CaCoSb2 [P4/nmm, #129] (at 4 GPa) was studied in PBEsol+DMFT, where its Sommerfeld coefficient equals 13.784 mJ/(mol K²).
Within DFT-r2SCAN, Sr3Zn9Ga2 [Immm] is found to have a ΔE_hull of 94 meV atom⁻¹, an energy of cohesion of 1.98 eV per atom, a density of states at the Fermi level of 0.40 per eV per atom, a Sommerfeld constant without mass enhancement of 13.3 mJ/(mol K²) and a calculated density of 5.86 g/cc.
Bi/Ti-doped ZrO2 glass (9 cation % Bi and 5 cation % Ti) was studied in r2SCAN+rVV10 (remark: a learned potential made the glass), where its lattice vibrational entropy at room temperature equals 2.33 k_B per atom and its ZPE equals 67.0 meV atom⁻¹.
Within DFT-r2SCAN, SrNiIrP2 [I-4m2] is found to have a ΔE_hull of 101 meV atom⁻¹, an energy of cohesion of 4.93 eV per atom, a density of states at the Fermi level of 0.60 per eV per atom, a Sommerfeld constant without mass enhancement of 7.05 mJ/(mol K²), a calculated density of 7.42 g/cc and a formation energy with SOC of -0.854 eV per atom.
Within DFT-r2SCAN, Y2ZrRh3 [P-3m1, #164] is found to have a ΔE_hull of 34 meV atom⁻¹, an energy of cohesion of 5.88 eV per atom, a density of states at the Fermi level of 0.58 per eV per atom, a Sommerfeld constant without mass enhancement of 8.28 mJ/(mol K²) and a calculated density of 8.33 g/cc.
Within PBEsol+DMFT, Pd4Ag [R-3m] is found to have a Sommerfeld coefficient of 19.805 mJ/(mol K²).
NiAl [P6/mmm, #191] was studied in PBEsol+DMFT, where its Sommerfeld coefficient equals 1.980 mJ/(mol K²).
glassy zirconium-cobalt (66.7 at.% Zr and 33.3 at.% Co) was studied in DFT-r2SCAN (remark: a learned potential made the glass), where its lattice vibrational entropy at room temperature equals 4.53 k_B per atom and its ZPE equals 26.2 meV atom⁻¹.
Within PBEsol+DMFT, body-centered cubic Mo (-1.6% biaxial strain in the (110) plane) is found to have a Sommerfeld coefficient of 1.509 mJ/(mol K²). Measurements on unstrained Mo (Im-3m) find a Sommerfeld coefficient of 1.83 mJ/(mol K²) (natural isotopic composition).
Ag3TeSe [R-3m, #166] was studied in r2SCAN+rVV10, where its ΔE_hull equals 169 meV atom⁻¹, its energy of cohesion equals 2.87 eV per atom, its density of states at the Fermi level equals 0.012 per eV per atom, its Sommerfeld constant without mass enhancement equals 0.15 mJ/(mol K²), its calculated density equals 6.47 g/cc and its formation energy with SOC equals 0.076 eV per atom.
Within DFT-r2SCAN, Pd6AgAu5 [Cmmm, #65] is found to have a ΔE_hull of 28 meV atom⁻¹, an energy of cohesion of 3.80 eV per atom, a density of states at the Fermi level of 0.58 per eV per atom, a Sommerfeld constant without mass enhancement of 16.4 mJ/(mol K²), a calculated density of 14.72 g/cc and a formation energy with SOC of -0.086 eV per atom.
FeCo4Mn [P6/mmm, #191] was studied in PBEsol+DMFT, where its Sommerfeld coefficient equals 82.86 mJ/(mol K²).
Within PBEsol, harmonic, at constant volume, DyNiIn [P-62m, #189] (element: Ni) is found to have a harmonic Cv(298 K) from PBEsol of 72.6 J/(mol K).
Within DFT-r2SCAN, NiIr2 [C2/m, #12] is found to have a ΔE_hull of 78 meV atom⁻¹, an energy of cohesion of 6.24 eV per atom, a density of states at the Fermi level of 1.23 per eV per atom, a Sommerfeld constant without mass enhancement of 8.70 mJ/(mol K²), a calculated density of 18.6 g/cc and a formation energy with SOC of 0.053 eV per atom.
Within DFT-r2SCAN, VRhPt14 [P4/mmm] is found to have a ΔE_hull of 16 meV atom⁻¹, an energy of cohesion of 5.76 eV per atom, a density of states at the Fermi level of 1.30 per eV per atom, a Sommerfeld constant without mass enhancement of 49.0 mJ/(mol K²), a calculated density of 19.87 g/cc and a formation energy with SOC of -0.148 eV per atom.
ScVRh4Ga2 [P4/mmm, #123] was studied in DFT-r2SCAN, where its ΔE_hull equals 20 meV atom⁻¹, its energy of cohesion equals 5.33 eV per atom, its density of states at the Fermi level equals 0.53 per eV per atom, its Sommerfeld constant without mass enhancement equals 10.00 mJ/(mol K²) and its calculated density equals 9.43 g/cc.